First-principles data

At the SevenNet-0 (machine-learned potential) level, ZrRuCo₄ in F4̄3m (remark: without LO-TO splitting) shows a maximum zone-center phonon frequency (no LO-TO splitting) of 325 cm^-1.
According to r²SCAN+D4, RbMg₄Sb₃ in R3̄m has an average electron effective mass of 0.30 mₑ.